DFT results

| crystal | space group | theory | remark | Γ-point LO phonon wavenumber [cm⁻¹] | experiment |
|---|---|---|---|---|---|
| wurtzite CdS | P63mc | r²SCAN+D3 | the highest of several in any direction | 300 | zone-centre LO phonon 38 meV (approximate value) |
| rhombohedral chromium tribromide | - | DFT-LDA | the highest of several in any direction | 311 | - |